First-principles data

With r2SCAN, we obtain for Fe2Hf4In5 (No. 10) an elastic stiffness constant C11 of 161 GPa, an elastic stiffness constant C12 of 63.5 GPa, an elastic stiffness constant C13 of 59.4 GPa, an elastic stiffness constant C22 of 166 GPa, an elastic stiffness constant C23 of 64.2 GPa and an elastic stiffness constant C33 of 193 GPa.
With r2SCAN, we obtain for B6O18RhSr6Y (No. 148) a mh* (ab plane) of 18 m_e and a mh* (∥ c) of 26 m_e.
Calculations on Bi2Ca2Pd3 (No. 12) with r2SCAN yield a (ρλ)_max (worst transport axis) of 38.6 ×10⁻¹⁶ Ω m².
Calculations on the (110) surface of Co3ZnGa2 (P4/mmm) (ending in Co3ZnGa2 over Co3ZnGa2) with r2SCAN yield an E_vac − EF of 4.53 eV.
With TASK, we obtain for Al2BiLaO6 (No. 123) (remark: doubtful) a directional harmonic mean hole mass ⟨1/mh*⟩⁻¹ of 1.258 m_e.
Calculations on AuGe2LaPd (No. 129) with r2SCAN yield a real relative permittivity (n² − k²) at 633 nm of 0.56 and an imaginary part of the dielectric constant at a wavelength of 633 nm of 15.
Calculations on the (010) surface of Mg3ZnO4 (Pmmm) (ending in MgZnO2 over Mg2O2, from the bulk band edges) with HSE06 yield a conduction band minimum below the vacuum level of 0.96 eV.
With optB86b-vdW, we obtain for a (100) slab of Mg5STe4 (No. 119) (4.5-Å-thick slab) (remark: doubtful: it includes the strain energy of another functional's geometry) a surface energy of 0.43 J/m2.
With r2SCAN+rVV10, we obtain for B4MgMo (No. 191) an enthalpy of formation of -0.32 eV/atom.
Calculations on cesium hydrogen fluoride (CsHF2) (No. 194) with r2SCAN yield an elastic constant C11 of 22.05 GPa, an elastic constant C12 of 14.82 GPa, an elastic constant C13 of 14.65 GPa, an elastic constant C33 of 25.48 GPa and an elastic constant C44 of -0.65 GPa.
With r2SCAN, we obtain for Mg7Y2 (No. 166) an elastic stiffness constant C11 of 79.4 GPa, an elastic stiffness constant C12 of 24.3 GPa, an elastic stiffness constant C13 of 23.8 GPa, an elastic stiffness constant C33 of 77.0 GPa, an elastic stiffness constant C44 of 28.2 GPa and an elastic stiffness constant C14 of 2.0 GPa.
With r2SCAN, we obtain for Fe2NiSi (No. 216) a colour parameter L* of 77 and a CIELAB chroma of 4.
With PBEsol, we obtain for NbNi5 (No. 65) a ρ of 9.382 g/cc, a mean nearest-neighbour distance of 2.487 Å, a lattice parameter a of 3.588 Å, a b lattice parameter of 10.57 Å, a unit cell dimension c of 3.605 Å and a ⟨d⟩ from the Nb site to its 12 NNs of 2.538 Å.
With r2SCAN, we obtain for Au2BaIn (No. 62) an ε″ (interband, 0.5 eV) of 58, an ε″ (interband, 0.75 eV) of 60, an ε″ (interband, 1 eV) of 45, an ε″ (interband, 1.25 eV) of 25, an ε″ (interband, 1.5 eV) of 19 and an ε″ (interband, 2 eV) of 14.
With r2SCAN, we obtain for BaIn2Zn2 (No. 139) a PDOS(EF) of barium 5d orbitals per eV per atom of Ba of 0.57, a PDOS(EF) of zinc 3d orbitals per eV per atom of Zn of 0.009, a PDOS(EF) of indium 5s orbitals per eV per atom of In of 0.044 and a PDOS(EF) of indium 5p orbitals per eV per atom of In of 0.52.
With r2SCAN, we obtain for Au2Ga5Mg5 (No. 12) an abs. cross section per particle volume (small sphere in water, 400–700 nm) of 11 μm²/μm³ and an abs. cross section per particle volume (small sphere in water, 700–1350 nm) of 3.5 μm²/μm³.
With r2SCAN, we obtain for AlFePu (No. 12) a minimum Pu–Fe interatomic distance of 2.39 Å and a minimum Fe–Al interatomic distance of 2.52 Å.
Calculations on cubic barium zirconium oxide (No. 221) with HSE06 yield a theoretical Eg of 4.69 eV. As measured, BaZrO3 (Pm-3m) has a band gap of 5.3 eV (cubic perovskite).
Calculations on In2MgZr (No. 139) with r2SCAN yield an average Bader charge of Mg of 1.30 e, an average Bader charge of Zr of 0.87 e and an average Bader charge of In of -1.08 e.
With r2SCAN, we obtain for NbPt6V (No. 123) a plasma frequency ωp of 2.74 eV, a root mean square (RMS) electron velocity on the Fermi surface of 3.02 ×10⁵ m/s, a ρλ of 24.8 ×10⁻¹⁶ Ω m², a minimum plasma frequency of 2.69 eV, a maximum Drude plasma frequency of 2.76 eV and a figure of merit ρλ along the optimal transport axis of 23.9 ×10⁻¹⁶ Ω m².
With r2SCAN, we obtain for Ba4O6Rh (No. 167) a band gap pressure coefficient of -10.7 meV/GPa, a theoretical V(dE_g/dV) of 0.91 eV, a theoretical dE_g^dir/d ln V of 0.77 eV, a volume dependence of the magnetic moment, ∂ln m/∂ln V of 0.32 and a B of 85.3 GPa.
With HSEsol, we obtain for O6Sc3Y (No. 206) a theoretical Eg of 5.41 eV.
With r2SCAN+rVV10, we obtain for CsS2Sc (No. 166) a mh* (ab plane) of 0.57 m_e and a mh* (∥ c) of 5.4 m_e.
With r2SCAN, we obtain for BSb6Ti10 (No. 162) an abs. cross section per particle volume (small sphere in water, 400–700 nm) of 15 μm²/μm³ and an abs. cross section per particle volume (small sphere in water, 700–1350 nm) of 5.6 μm²/μm³.
Calculations on MgFe2O4 (Imma) with PBEsol (remark: without LO-TO splitting) yield a highest phonon wavenumber at q = 0 (without LO–TO splitting) of 626 cm-1.
With r2SCAN, we obtain for HfY5 (No. 65) a N(EF) with SOC of 1.20 per eV per atom and an E_coh with spin-orbit coupling of 4.24 eV/atom.
Calculations on YCoSi (I4/mmm) with r2SCAN yield an enthalpy of formation of -0.67 eV/atom.
With r2SCAN with HSE06 band edges, we obtain for Mg vacancy in MgCN2 (P63/mmc) (remark: further charges may be stable) a no-phonon line energy for electron trapping by the defect in charge state -1 of 3.27 eV, a reorganisation energy λ for electron capture by a centre of charge -1 of 0.74 eV, a mean phonon energy ħω for electron capture at q = -1 of 75 meV, a lower limit of the Huang-Rhys parameter for electron capture at q = -1 of 9.9, a classical CC-diagram barrier to nonradiative electron trapping by a defect of charge -1 of 2.16 eV and a peak emission energy Eem for electron capture at charge -1 (if radiative) of 2.53 eV.
Calculations on Ag3SnF8 (C222) with r2SCAN yield a zz component of the Sn electric-field-gradient tensor in its principal axis system of 4.67 ×10²¹ V/m² and a tin electric field gradient (EFG) asymmetry parameter of 0.92.
Calculations on AlSi3Ti2 (No. 38) with r2SCAN yield an ε″ (interband, 3 eV) of 17 and an ε″ (interband, 5 eV) of 20.
With r2SCAN, we obtain for AlSc6Sn2 (No. 189) a net spin magnetisation including spin-orbit coupling of 5.03 μB per formula unit.
With PBEsol, we obtain for La2O6PbSr (No. 148) an enthalpy of formation of -2.56 eV/atom.